Calculated properties

Au1 Ba1 Pd2 (R3̄m, No. 166) by r2SCAN -> avg. Im ε_inter for λ from 800 to 2500 nm 8.6
As1 Bi1 Sc4 Te2 (P2/m, No. 10) by r2SCAN -> avg. Im ε_inter for λ from 800 to 2500 nm 8.8
Cu8 Ir1 (I4/mmm, No. 139) by r2SCAN -> avg. Im ε_inter for λ from 800 to 2500 nm 39
Ag1 Au1 Ti4 (P4/mmm, No. 123) by r2SCAN -> avg. Im ε_inter for λ from 800 to 2500 nm 36
N1 Zn1 Zr2 (R3̄m, No. 166) by r2SCAN -> avg. Im ε_inter for λ from 800 to 2500 nm 25
Al1 Nb2 Ni9 (P4/mmm, No. 123) by r2SCAN -> avg. Im ε_inter for λ from 800 to 2500 nm 42
Co1 Mg1 Zn2 (I4/mmm, No. 139) by r2SCAN -> avg. Im ε_inter for λ from 800 to 2500 nm 22
NbPdGa2 (P4/mmm) by r2SCAN -> avg. Im ε_inter for λ from 800 to 2500 nm 31
Y2Ru5B4 (Fmmm) by r2SCAN -> avg. Im ε_inter for λ from 800 to 2500 nm 45
N8 Ti7 W1 (Fm3̄m, No. 225) by r2SCAN -> avg. Im ε_inter for λ from 800 to 2500 nm 31
Pt1 Te6 Ti3 (R3̄, No. 148) by r2SCAN -> avg. Im ε_inter for λ from 800 to 2500 nm 27
Hf2AgIn3 (P4/mmm) by r2SCAN -> avg. Im ε_inter for λ from 800 to 2500 nm 28
Bi3 Sb2 Te2 (C2/m, No. 12) by r2SCAN+rVV10 -> avg. Im ε_inter for λ from 800 to 2500 nm 18
La4 Pd3 Te8 (P4̄m2, No. 115) by r2SCAN+rVV10 -> avg. Im ε_inter for λ from 800 to 2500 nm 5.8
Al2 Au1 Ir2 Ni1 Ti2 (P4̄m2, No. 115) by r2SCAN -> avg. Im ε_inter for λ from 800 to 2500 nm 32
Ac1 Al1 Si1 Zn2 (Imm2, No. 44) by r2SCAN -> avg. Im ε_inter for λ from 800 to 2500 nm 39
B1 Ga1 Nb4 (P4/mcc, No. 124) by r2SCAN -> avg. Im ε_inter for λ from 800 to 2500 nm 39
RuCuSn4 (I4/mcm) by r2SCAN -> avg. Im ε_inter for λ from 800 to 2500 nm 23
P2 Pa1 Pd1 (I4/mmm, No. 139) by r2SCAN -> avg. Im ε_inter for λ from 800 to 2500 nm 29
Mg15 Zn1 (P6̄m2, No. 187) by r2SCAN -> avg. Im ε_inter for λ from 800 to 2500 nm 77
Ca6 Ni1 Sr2 (Fm3̄m, No. 225) by r2SCAN -> avg. Im ε_inter for λ from 800 to 2500 nm 26
Au7 Cu5 Sr1 (Imm2, No. 44) by r2SCAN -> avg. Im ε_inter for λ from 800 to 2500 nm 53
Hf2Ir5Sn (Pbam) by r2SCAN -> avg. Im ε_inter for λ from 800 to 2500 nm 25
S4 Sc3 (C2/m, No. 12) by r2SCAN -> avg. Im ε_inter for λ from 800 to 2500 nm 8.5
BaLa5P6 (C2/m) by r2SCAN+rVV10 -> avg. Im ε_inter for λ from 800 to 2500 nm 5.9
Sc4Co3Ni (P4/mmm) by r2SCAN -> avg. Im ε_inter for λ from 800 to 2500 nm 14
RuAg2Zn5 (I4/mmm) by r2SCAN -> avg. Im ε_inter for λ from 800 to 2500 nm 32
Ir3 Pd1 Ti4 (Pmma, No. 51) by r2SCAN -> avg. Im ε_inter for λ from 800 to 2500 nm 44
FeSi₂ (iron disilicide) (C2/m, No. 12) by r2SCAN -> avg. Im ε_inter for λ from 800 to 2500 nm 4.0
BaPtCuSb2 (P4/nmm) by r2SCAN -> avg. Im ε_inter for λ from 800 to 2500 nm 23
Ir3 La2 Pd1 Sb4 (P4̄m2, No. 115) by r2SCAN -> avg. Im ε_inter for λ from 800 to 2500 nm 27
ScNi2Al3 (P6/mmm) by r2SCAN -> avg. Im ε_inter for λ from 800 to 2500 nm 38